Simulation summary

## AgCu2SbS4 [No. 121], tungsten at the antimony position
r2SCAN with HSE06 band edges results
E(+/0) - E_VBM: 0.70 eV
E_CBM - E(+/0): 0.01 eV

## a-HfO2, aluminum at the hafnium position, avg. over sites
r2SCAN meta-GGA results
remark: the same calculation in HSE06 failed its lab check; a learned potential made the glass
E(0/-) - E_VBM: 0.41 eV

## AgPbAsS3 [P21/c], interstitial H
r2SCAN with HSE06 band edges results
E(+/-) - E_VBM: 1.34 eV
E_CBM - E(+/-): 0.74 eV

## Ga7AlSb8 [F-43m], Mg on Ga's site, site 24g at 0.0 0.25 0.25
HSE06 hybrid DFT results
E(0/-) - E_VBM: 0.02 eV
E_CBM - E(0/-): 0.91 eV

## delafossite CuRhO2 [No. 166], carbon at the oxygen position
DD-RSH-CAM results
remark: further charges may be stable
E(0/-) - E_VBM: 1.08 eV
E_CBM - E(0/-): 1.51 eV
E(-/2-) - E_VBM: 1.93 eV
E_CBM - E(-/2-): 0.66 eV

## Hf2N2Se [P63/mmc], Cr on Hf's site
r2SCAN with HSE06 band edges results
E(0/-) - E_VBM: 0.65 eV
E_CBM - E(0/-): 0.82 eV
E(-/2-) - E_VBM: 1.27 eV
E_CBM - E(-/2-): 0.20 eV

## KBOF2 [P21/c], F vacancy, site 4e at 0.49 0.65 0.07
HSE06 hybrid DFT results
remark: further charges may be stable
E(+/0) - E_VBM: 6.04 eV
E_CBM - E(+/0): 2.07 eV
E(0/-) - E_VBM: 7.10 eV
E_CBM - E(0/-): 1.01 eV

## Sr3AlSb3 [No. 64], antimony vacancy, Wyckoff site 16g, x = 0.16, y = 0.21, z = 0.62
r2SCAN+rVV10 with HSE06 band edges results
remark: further charges may be stable
E(2+/+) - E_VBM: 0.14 eV
E_CBM - E(2+/+): 0.88 eV

## Ba2CaAl2As4 [C2/m], Al on Ca's site
HSE06 hybrid DFT results
E(+/0) - E_VBM: 0.82 eV
E_CBM - E(+/0): 0.01 eV

## zinc-blende AlAs [No. 216], silicon at the aluminum position
HSE06 hybrid DFT results
remark: further charges may be stable
E(+/0) - E_VBM: 2.05 eV
E_CBM - E(+/0): 0.04 eV
measured: AlAs (F-43m): defect level below the conduction band 0.07 eV (for Si, donor)

## α-PbO [P4/nmm], S on O's site
HSE06 hybrid DFT results
remark: further charges may be stable
E(2+/0) - E_VBM: 0.37 eV
E_CBM - E(2+/0): 1.59 eV

## 4H-SiC, iron interstitial
r2SCAN with HSE06 band edges results
E(2+/+) - E_VBM: 1.32 eV
E_CBM - E(2+/+): 1.82 eV
E(+/0) - E_VBM: 1.69 eV
E_CBM - E(+/0): 1.45 eV
E_CBM - E(0/-): 0.69 eV

## SnGeTe2 [No. 62], germanium vacancy
HSE06 hybrid DFT results
E(0/-) - E_VBM: 0.01 eV
E_CBM - E(0/-): 0.58 eV
E(-/2-) - E_VBM: 0.05 eV
E_CBM - E(-/2-): 0.55 eV

## Sr2MgGe2O7 [No. 113], fluorine at the oxygen position, 4e site (0.36, 0.86, 0.73)
HSE06 hybrid DFT results
E(+/-) - E_VBM: 4.05 eV
E_CBM - E(+/-): 1.44 eV

## trirutile MgTa2O6, antisite tantalum on the magnesium sublattice
HSE06 hybrid DFT results
remark: further charges may be stable
E(3+/2+) - E_VBM: 3.84 eV
E_CBM - E(3+/2+): 0.56 eV
E(2+/+) - E_VBM: 4.01 eV
E_CBM - E(2+/+): 0.39 eV

## hexagonal perovskite Ba3MgSb2O9, potassium at the barium position, Wyckoff position 4f (1/3, 2/3, 0.09)
r2SCAN with HSE06 band edges results
remark: further charges may be stable
E(0/-) - E_VBM: 0.78 eV
E_CBM - E(0/-): 4.04 eV